Simulation summary

Pt5Se4 [P2_1/c], dilute Mn dopant | r2SCAN (remark: it replaces Pt; with a chemical potential of -0.21 eV for the replaced atom) | solution enthalpy referenced to the pure solute element -0.66 eV
SrNiSn2 [R-3m] | r2SCAN | ε′(633 nm) 1.4 | imaginary dielectric function ε2(633 nm) 11